Compound	Space group	Theory	Bulk resistivity times mean free path along the axis where the product is largest [×10⁻¹⁶ Ω m²]
Ti3Pd2Pt	P4/mmm	DFT-r2SCAN	9.99
NbV3C2P2	P3m1	DFT-r2SCAN	14.2
Y3RuZn8	R3m	DFT-r2SCAN	38.5
ScZrIr6	P4/mmm	DFT-r2SCAN	8.59
YPt6In	P4/mmm	DFT-r2SCAN	13.0
Rh2TaAl	I4/mmm	DFT-r2SCAN	29.1
Sr3PdAg2	Pnma	DFT-r2SCAN	43.5
BaIn3Al	I4mm	DFT-r2SCAN	60.8